Ta3VS6 (P6322) was studied in r2SCAN, where its states at the Fermi level per eV per atom of its element (Ta 5d) equals 0.061, its states at the Fermi level per eV per atom of its element (V 3d) equals 0.26 and its states at the Fermi level per eV per atom of its element (S 3p) equals 0.019. Within r2SCAN, YGaAl4 (Immm) is found to have a wavelength (dip in reflectance) of 570 nm and a reflectance (dip in reflectance) of 69 %. tin diselenide (I-42d) was studied in r2SCAN+rVV10, where its mean Bader charge (Sn) equals 1.26 e and its mean Bader charge (Se) equals -0.63 e. the Co host with F solute at T = 700 K was studied in r2SCAN, where its free energy of segregation to grain boundaries equals -1.793 eV, its segregation energy at the deepest site equals -1.903 eV and its volume added per dissolved atom equals 1.868 Å³. Within r2SCAN+rVV10, the trigonal BaSb2O6(10-12)/hexagonal ZnO(11-20) interface is found to have a work of separation of 1.31 J/m², a shortest distance across of 1.97 Å and an interface dipole of -0.240 eV. Within HSE06, Cd2Hg2MgTe5 (Imm2) is found to have a lowest optical phonon at the zone centre (negative if imaginary) of 23.17 cm⁻¹. strontium hexafluorotitanate (R-3m) was studied in r2SCAN, where its lowest optical phonon at the zone centre (negative if imaginary) equals -48.04 cm⁻¹, its mean electronic relative permittivity equals 2.518, its long-wavelength refractive index (mean over directions) equals 1.587 and its birefringence (extraordinary less ordinary index) equals 0.041. Within r2SCAN, Cu5Zn5Ga2 (R-3m) is found to have a colour CIELAB (L*) of 82, a colour CIELAB (a*) of 0.00, a colour CIELAB (b*) of -2 and a colour CIELAB (C*) of 2.